When KLiN2H4S2O6 (P21) is calculated with r²SCAN, the maximum effective transverse piezoelectric coefficient e_31,f is 0.17 C/m2 and the maximum energy harvesting figure of merit is 0.65 GPa.